Hg4 Se1 Te3 (P4̄3m, cubic) / PET-OMat-S+D3(BJ) (machine-learned potential) / cell volume 270.2 Å³ / number of formula units Z 1
Hf3TiNi6 (Amm2) / PET-OMat-S (machine-learned potential) / cell volume 288.2 Å³ / number of formula units Z 2 / volume per atom 14.41 Å³